Formula	Symmetry	Theory	Calculated VBM–CBM gap [eV]
monoclinic Al$_{6}$TaW	C2/m	DFT-HSE06	0.00